First-principles data

Compound	Symmetry	Method	Conventional cell volume (Z = 1) [Å³]
GdFeIn₁₂Se₂₁	No. 1	r2SCAN+rVV10	921.9